Task: estimate the GGA-PBE result for the (111) surface plane of antifluorite Li2Se (17.4 Å thick film).
Answer: surface ionization energy 4.59 eV

Q: What does r²SCAN give for CaMg3Ge4P8 (space group P-4, #81)?
A: The energy of formation is -0.41 eV/atom.

Measurements on ZrSiS (P4/nmm) find a density of 4.96 g/cm³ (tetragonal, calculated from X-ray cell).
Q: What does r2SCAN+rVV10 give for ZrSiS (space group P4/nmm, #129)?
A: The density is 4.94 g/cm³, the energy above competing phases is -118 meV/atom, the cohesive energy is 6.02 eV/atom and the states at Fermi level is 0.12 per eV per atom.

Task: estimate the r²SCAN result for Ru2P (space group Pnma, #62).
Answer: energy of formation -0.44 eV/atom

Task: estimate the r²SCAN result for KNaPdTe2 (space group Cmc21, #36) (remark: without LO-TO splitting).
Answer: top optical phonon 196 cm-1

Q: What does r²SCAN give for CaCN2 (space group R-3m, #166) (ε_biax = +0.8% in the (0001) plane)?
A: The hole mass (harmonic mean over directions) is 0.875 m_e, the energy relative to the unstrained cell is 0.441 meV/atom and the mean in-plane stress, positive in tension is 0.887 GPa.

When Pd (Fm-3m) is measured, the Debye temperature is 274 K (bulk value).
Q: What does r²SCAN give for Pd (space group Fm-3m)?
A: The elastic Debye temperature is 251.3 K.

Task: estimate the r2SCAN+rVV10 result for AlSbO3 (space group Pcca, #54).
Answer: volume 12.6 Å³/atom

Q: What does GGA-PBEsol give for LiZrPtZn (space group F-43m, #216)?
A: The volume is 15.5 Å³/atom.

Q: What does revPBE give for an ultrathin sheet of BN (space group P-6m2, #187) (1L) (remark: doubtful: it includes the strain energy of another functional's geometry)?
A: The cleavage energy is -0.21 J/m2.

When unstrained LaIn3 (AuCu3 type, Pm-3m) is measured, the resistivity is 15.7 μΩ cm (single crystal, 300 K, four-probe dc).
Q: What does GGA-PBEsol give for LaIn3 (space group Pm-3m, #221) (+4.5% axial strain in the [110] direction)?
A: The phonon-limited resistivity at 300 K is 17.2 μΩ cm.

Task: estimate the PBEsol+U result for ordered Mg0.5Zn0.5O (space group P-6m2, #187) (-3% (0001) biaxial strain, out-of-plane dimension fixed).
Answer: mean electron mass 0.29 m_e